First-principles data

With r2SCAN+rVV10, we obtain for triclinic C16H20CoMo6N6O22 (P-1, No. 2) a calculated band gap energy E_g of the free-standing monolayer of 1.23 eV and a calculated monolayer minimum same-spin direct bandgap of 1.24 eV.
Calculations on rhombohedral strontium lead phosphide (SrPb2P2) (R-3m, No. 166) with hybrid DFT (HSE06) yield a calculated band gap energy E_g of the free-standing monolayer of 1.64 eV.
With hybrid DFT (HSE06), we obtain for orthorhombic AlBS3 (Cmc2_1, No. 36) a calculated band gap energy E_g of the free-standing monolayer of 3.26 eV.
Calculations on Sb2OS2 (Cmc21) with hybrid DFT (HSE06) yield a calculated band gap energy E_g of the free-standing monolayer of 1.90 eV.